DFT results

MgBeSe2 [I-42d] / r2SCAN meta-GGA / volume of the conventional unit cell (Z = 4): 341.0 Å³ / volume per atom: 21.31 Å³
Mg2Zn3Ga [P63/mmc] / r2SCAN meta-GGA / volume of the conventional unit cell (Z = 2): 197.3 Å³
TaSeCl [P21/m] / vdW-DF-cx / volume of the conventional unit cell (6 atoms): 132.4 Å³
orthorhombic GeS [Pnma] / rev-vdW-DF2 / volume of the conventional unit cell: 167.2 Å³ / number of atoms in the cell: 8
Mn2CoMg [F-43m] / BEEF-vdW (remark: doubtful) / volume of the conventional unit cell (16 atoms): 215.6 Å³
ordered Si0.5Ge0.5 [R3m] / DFT (PBE) / volume of the conventional unit cell (hexagonal axes, 30 atoms): 661.8 Å³ / volume per atom: 22.06 Å³
ReTi2S2Se4 [P3m1] / rev-vdW-DF2 / volume of the conventional unit cell: 190.5 Å³ / number of atoms in the cell: 9
CaIn6Ga [P4/mmm] / r2SCAN meta-GGA / volume of the conventional unit cell (8 atoms): 202.3 Å³ / volume per atom: 25.29 Å³
C9Si7 [P3m1] / GFN1-xTB (tight binding) / volume of the conventional unit cell (Z = 1): 175.7 Å³
Pd2Ni3 [Immm] / PET-OMat-S (machine-learned potential) / volume of the conventional unit cell (10 atoms): 127.4 Å³
Cs2NaSbCl6 [R3m] / r2SCAN+rVV10 / volume of the conventional unit cell (hexagonal axes, 30 atoms): 1324 Å³
Y2ScAlN4 [P2/m] / SevenNet-l3i5 (machine-learned potential) / volume of the conventional unit cell: 99.63 Å³ / number of formula units Z: 1
KBaSrLaTi4O12 [Pmm2] / HSE06 hybrid DFT / volume of the conventional unit cell: 242.6 Å³ / number of atoms in the cell: 20 / volume per atom: 12.13 Å³
Ti2Co3Ni3 [Pmmm] / r2SCAN meta-GGA / volume of the conventional unit cell: 91.60 Å³ / number of atoms in the cell: 8 / volume per atom: 11.45 Å³
SrCaAg2O4 [P-1] / r2SCAN meta-GGA / volume of the conventional unit cell: 115.3 Å³ / number of formula units Z: 1
zincblende magnesium selenide / vdW-DF-C09 / volume of the conventional unit cell (8 atoms): 213.4 Å³ / volume per atom: 26.67 Å³
Sn6S3SeTe2 [C2/m] / r2SCAN meta-GGA / volume of the conventional unit cell: 659.2 Å³ / number of formula units Z: 2
monoclinic aluminum niobate / DFT (PBEsol) / volume of the conventional unit cell (Z = 4): 281.9 Å³ / volume per atom: 11.74 Å³
Cr2Co2C [R-3m] / MACE-MPA-0 (machine-learned potential) / volume of the conventional unit cell (hexagonal axes): 152.6 Å³ / number of atoms in the cell: 15 / volume per atom: 10.17 Å³
NbMoAs4 [P2/m] / r2SCAN meta-GGA / volume of the conventional unit cell: 211.1 Å³ / number of formula units Z: 2
BaGaBi2 [I4/mmm] / r2SCAN+rVV10 / volume of the conventional unit cell: 523.5 Å³ / number of atoms in the cell: 16
SrYCo4C4 [F222] / PET-OMat-S (machine-learned potential) / volume of the conventional unit cell (Z = 4): 463.8 Å³ / volume per atom: 11.60 Å³
In5AlAs4Sb2 [P3m1] / optB88-vdW / volume of the conventional unit cell: 367.1 Å³ / number of formula units Z: 1
Sc3Ga4Si2 [P-62m] / r2SCAN meta-GGA / volume of the conventional unit cell (Z = 1): 155.7 Å³ / volume per atom: 17.30 Å³